Computed values

rev-vdW-DF2 run on tetragonal CsPb2Br5 finished: isotropic shear modulus = 10.5 GPa, polycrystalline Young's modulus E = 26.4 GPa, isotropic Poisson's ratio = 0.253, single-crystal elastic constant C11 = 37.1 GPa, single-crystal elastic constant C12 = 21.8 GPa, single-crystal elastic constant C13 = 9.7 GPa